Computed values

CsCrBr3 (C2/c) was studied in r²SCAN+U+rVV10, where its magnitude of e²qQ/h at the Cr site equals 26.5 MHz and its max. NQR freq. (Cr) equals 13.6 MHz.
Within r²SCAN+U+rVV10, KTl2VCl6 (R-3) is found to have a magnitude of e²qQ/h at the Cl site of 15.1 MHz and a max. NQR freq. (Cl) of 7.88 MHz.
Within r2SCAN, Hf2PdGa2 (P4/mbm) is found to have a magnitude of e²qQ/h at the Pd site of 55.7 MHz, a max. NQR freq. (Pd) of 16.7 MHz, a principal component of the electric field gradient at the gallium site of -4.34 ×10²¹ V/m², an EFG asymmetry parameter η at the Ga site of 0.45, a magnitude of e²qQ/h at the Ga site of 17.9 MHz and a max. NQR freq. (Ga) of 9.27 MHz.
C6H12Cl2CuN4O4 (P21/c) was studied in r²SCAN+rVV10, where its magnitude of e²qQ/h at the Cl site equals 3.74 MHz and its max. NQR freq. (Cl) equals 1.95 MHz.
TiMn6Si6 (P6/mmm) was studied in r2SCAN, where its magnitude of e²qQ/h at the Mn site equals 53.8 MHz and its max. NQR freq. (Mn) equals 15.8 MHz.
Cs3AmSb2O6 (P-3m1) was studied in r2SCAN, where its magnitude of e²qQ/h at the O site equals 5.16 MHz and its max. NQR freq. (O) equals 1.55 MHz.
Within r²SCAN+rVV10, C14H14F6N2O6S2 (P-1) is found to have a magnitude of e²qQ/h at the S site of 4.64 MHz and a max. NQR freq. (S) of 2.42 MHz.
NbPd9Cu2 (P4/mmm) was studied in r2SCAN, where its magnitude of e²qQ/h at the Cu site equals 1.06 MHz and its max. NQR freq. (Cu) equals 0.530 MHz.